Simulation summary

TaVSi₂As₂ (P4mm) by PBEsol+DMFT → electronic heat capacity coefficient 3.414 mJ/(mol K²)
NbPdB (Cmcm) by DFT (r2SCAN) → E above hull 0.0 meV/atom, energy of cohesion 6.23 eV per atom, density of states at the Fermi energy 0.45 per eV per atom, band value of the electronic specific heat coefficient 3.15 mJ/(mol K²), density 9.32 g/cc
D022 VAl3 (I4/mmm), +4.5% shear strain between [100] and [001] by PBEsol+DMFT → electronic heat capacity coefficient 3.056 mJ/(mol K²)
PdCrSbO6 (P42nm) by r2SCAN+U → CV,m at 50 K 13.5 J/(mol K), CV,m at 100 K 54.0 J/(mol K), CV,m at 200 K 119.7 J/(mol K), CV,m at 298 K 159.3 J/(mol K), CV,m at 600 K 203.4 J/(mol K), CV,m at 1000 K 216.0 J/(mol K)
TaRh₂Al (P4/mmm), -3% uniaxial strain along [110] by PBEsol+DMFT → electronic heat capacity coefficient 4.556 mJ/(mol K²)
Au₃SbS₃ (R3c) by DFT (r2SCAN) → S_vib at 50 K 65.1 J/(mol K), S_vib at 100 K 129.5 J/(mol K), S_vib at 200 K 220.5 J/(mol K), S_vib at 298 K 282.8 J/(mol K), S_vib at 600 K 399.7 J/(mol K), S_vib at 1000 K 487.9 J/(mol K)
WPd₄Cu (Pmmm) by DFT (r2SCAN) → E above hull 43 meV/atom, energy of cohesion 4.77 eV per atom, density of states at the Fermi energy 0.52 per eV per atom, band value of the electronic specific heat coefficient 7.32 mJ/(mol K²), density 12.91 g/cc, formation energy with SOC -0.051 eV per atom
Mo2Rh5Pt (Amm2) by DFT (r2SCAN) → E above hull 8 meV/atom, energy of cohesion 5.78 eV per atom, density of states at the Fermi energy 0.83 per eV per atom, band value of the electronic specific heat coefficient 15.68 mJ/(mol K²), density 13.18 g/cc, formation energy with SOC -0.266 eV per atom
CaLaAuIn (F-43m) by DFT (r2SCAN) → E above hull 51 meV/atom, energy of cohesion 3.67 eV per atom, density of states at the Fermi energy 0.67 per eV per atom, band value of the electronic specific heat coefficient 6.28 mJ/(mol K²), density 7.40 g/cc, formation energy with SOC -0.709 eV per atom
Zr₂CoAl₈ (P4/mmm) by PBEsol+DMFT → electronic heat capacity coefficient 9.03 mJ/(mol K²)
Sc2Mn4Co3C3 (C2/c) by DFT (r2SCAN) → E above hull 124 meV/atom, energy of cohesion 5.06 eV per atom, density of states at the Fermi energy 0.29 per eV per atom, band value of the electronic specific heat coefficient 8.0 mJ/(mol K²), density 6.29 g/cc
Cd₂ZnTe₂Se (Cmc2₁) by r2SCAN+rVV10 → CV,m at 50 K 70.2 J/(mol K), CV,m at 100 K 115.2 J/(mol K), CV,m at 200 K 139.2 J/(mol K), CV,m at 298 K 144.6 J/(mol K), CV,m at 600 K 148.2 J/(mol K), CV,m at 1000 K 149.4 J/(mol K)